Calculated properties

When KBa₂Ga₅Si [P6̄m2, no. 187] is calculated with r²SCAN, the volume of the conventional unit cell (9 atoms) is 253.9 Å³.
We ran GGA-PBEsol on Ba2BiTaO6 [P21/c] and found that its conventional cell volume is 307.8 Å³ and its number of atoms in the cell is 20.